r²SCAN predicts that PbRhCsH6 [P3m1] has a formation energy relative to the convex hull of 44 meV/atom, an atomisation energy per atom of 2.70 eV/atom, a volumetric mass density of 5.29 g/cm³ and a formation enthalpy with spin-orbit coupling of -0.130 eV/atom.
r²SCAN predicts that CaScCo4 [F-43m] has a Ca-3d N(EF) per eV per Ca atom of 0.22, a Sc-3d N(EF) per eV per Sc atom of 0.36 and a Co-3d N(EF) per eV per Co atom of 1.49.
r²SCAN+U and HSE06 predicts that CaMnO3 [Pnma] has an ion-clamped dielectric constant of 6.94, an ε_ion of 29.1, a refractive index (RI) of 2.63, a Δn of 0.026, a sub-bandgap reflectance of 0.202 and an electronic polarizability of 8.17 Å³ per formula unit.
r²SCAN+rVV10 predicts that TiBa2S4 [P21/c] has a me* (10° from [101]) of 1.4 m_e, a me* (11° from [10−1]) of 3.0 m_e and an electron m* (∥ b) of 4.8 m_e.
HSE gives Sr2SnSbS5 [Cmc21] a calculated band gap with SOC of 0.00 eV.
r²SCAN gives the 193Ir Mössbauer resonance in SnIr [P6/mmm] a δIS (Ir, rel. to Ir metal) of -1.24 mm/s.
r²SCAN+rVV10 gives AlIn2Sb3 (100) [I-4m2] (outermost layer AlIn2Sb3, subsurface AlIn2Sb3) a surface energy of 0.61 J m⁻².
r²SCAN gives Mo2NiRu [P4/mmm] an elastic stiffness constant C11 of 364 GPa, an elastic stiffness constant C12 of 263 GPa, an elastic stiffness constant C13 of 208 GPa, an elastic stiffness constant C33 of 426 GPa, an elastic stiffness constant C44 of 165 GPa and an elastic stiffness constant C66 of 206 GPa.